O3-NaScO2 (R-3m) was studied in r²SCAN, where its binding energy of a hydrogen-like donor equals 174.85 meV, its orbital radius of a hydrogen-like donor equals 3.3 Å and its static permittivity that screens a point charge equals 13.7.
Within DFT-LDA, beta-sodium azide is found to have a hole mass (harmonic mean over directions) of 2.009 m_e.
Within r2SCAN+D4, PHF2 (P212121) is found to have a density of 2.28 g/cm³.
tetragonal LuCu₂Ge₂ (I4/mmm) was studied in r²SCAN, where its calculated band gap equals 0.00 eV.
Within r2SCAN+rVV10, tetragonal Sr₈H₈I₅Br₃ (P4mm) is found to have a density of 4.55 g/cm³, an energy above competing phases of 8 meV/atom and a cohesive energy of 3.39 eV/atom.
Within r²SCAN, orthorhombic YPaAl₂C₃ (Pmn2₁) is found to have a formation energy of -0.48 eV per atom.
tetragonal Na3PS4 (P-421c) was studied in r²SCAN, where its energy given off on taking up O2 equals 5.61 eV per molecule and its mass that the first step takes up as O2 equals 7.0 %.
tetragonal AuInSnTe₄ (I4̄) was studied in r2SCAN+rVV10, where its electron effective mass equals 0.11 electron masses.
P2TeO7 (P-1) was studied in r2SCAN+rVV10, where its density equals 4.00 g/cm³, its energy above competing phases equals -21 meV/atom and its cohesive energy equals 4.91 eV/atom.
When ZrSe2 (P-3m1) is measured, the band gap is 1.2 eV. tetragonal zirconium diselenide (ZrSe₂) (P4₂/nmc) was studied in HSE, where its calculated band gap equals 1.17 eV.
tetragonal CsNi₂Te₂ (I4/mmm) was studied in r²SCAN, where its formation energy equals -0.46 eV per atom.
Within HSE06@PBE, cubic strontium fluoride (external pressure of 12 GPa) is found to have a calculated smallest direct gap of 9.955 eV.
rhombohedral Cd₂SnSe₃ (R3m) was studied in DFT-LDA, where its density equals 5.93 g/cm³.
Experimentally, ZnS (F-43m) has a band gap of 3.68 eV (zinc blende, direct, bulk). Within WC, sphalerite (zinc(II) sulfide) is found to have a calculated band gap of 2.05 eV.
cubic LiZrPtZn (F4̄3m) was studied in r²SCAN, where its density equals 9.40 g/cm³, its cohesive energy equals 4.27 eV/atom and its states at Fermi level equals 0.623 per eV per atom.
Within r2SCAN+rVV10, rhombohedral GdIBr (R3m) is found to have a largest atomic moment of 7.35 μB, a magnetisation of 0.94 T and a lead of parallel spins over the best other order of 0.0 meV per magnetic atom.
Within r²SCAN, AgAu (P-6m2) is found to have a density of 14.55 g/cm³, an energy above competing phases of 28 meV/atom, a cohesive energy of 3.20 eV/atom and a states at Fermi level of 0.28 per eV per atom.
rhombohedral Rb₂HfSb₂O₆ (R3̄m) was studied in HSE, where its formation energy equals -2.00 eV per atom.
Within r²SCAN, Si: the Si(001) surface with 2 B, 1 P and 2 H added, and 2 Si removed, structure 4d4708 is found to have an energy from the start of -4.14 eV.
monoclinic CuSi₂P₃ (Cc) was studied in r2SCAN with spin-orbit coupling, where its spin splitting at the valence edge in r2SCAN equals 1 meV, its Rashba coefficient of the valence edge in r2SCAN equals 0.04 eV Å, its spin splitting at the conduction edge in r2SCAN equals 0.000 meV, its Rashba coefficient of the conduction edge in r2SCAN equals 0.03 eV Å and its valley splitting of the valence edge in r2SCAN equals 0.000 meV.
Within r2SCAN+rVV10, tetragonal Li₅Hg₂Bi₅ (I4mm) is found to have an energy above competing phases of 19 meV/atom and a states at Fermi level of 0.27 per eV per atom.
monoclinic BiBO (BiB₃O₆) (C2) was studied in r2SCAN+rVV10, where its formation energy equals -2.33 eV per atom.
Within PET-OMAD-S (machine-learned potential), Sc2InN3 (I4/mmm) is found to have an elastic constant C44 of 121.9 GPa, a Poisson's ratio (Hill average) of 0.236, a longitudinal speed of sound in a polycrystal of 7.766 km/s, a transverse speed of sound in a polycrystal of 4.566 km/s and an elastic Debye temperature of 664.9 K.
tetragonal AgMnTe₂ (P4/mmm) was studied in r2SCAN+rVV10, where its volume equals 24.3 Å³ per atom.
In experiments on Ti3O5 (C2/m), the density is 4.24 g/cm³ (monoclinic, theoretical density). Ti3O5 (C2/m) was studied in r²SCAN, where its density equals 4.29 g/cm³ and its states at Fermi level equals 0.39 per eV per atom.
orthorhombic Rb₂PdTe₂ (Immm) was studied in r2SCAN+rVV10, where its static dielectric constant equals 9.4.
orthorhombic AgMg₂AlS₄ (Pnma) was studied in HSEsol, where its volume equals 22.0 Å³ per atom.
Within r2SCAN+D3(BJ), triclinic BiSbSeTe₂ (P1) (applied [100]–[001] shear of +6.75%) is found to have a calculated smallest direct gap of 0.380 eV.
tetragonal Ti₂VMoC₄ (I4/mmm) was studied in r²SCAN, where its bulk modulus equals 302 GPa.
A (112̄0)-oriented surface of rhombohedral Hf₂Ti₂C₃N (R3̄m) (slab thickness = 6.3 Å) was studied in GGA-PBEsol, where its mean distance to the nearest neighbour equals 2.050 Å, its distance between the film's outermost nuclei equals 4.779 Å and its shortest distance between two atoms equals 1.963 Å.
Within r²SCAN, tetragonal LaPaO₄ (P4/mmm) is found to have a magnetic moment of 0.00 μB per atom.
Measurements on NaOH (crystalline II) find a formation enthalpy of -101.99 kcal/mol, or -1.4742 eV/atom (298 K). orthorhombic sodium hydroxide (NaOH) (Pnma) was studied in GGA-PBE, where its formation energy equals -1.30 eV per atom.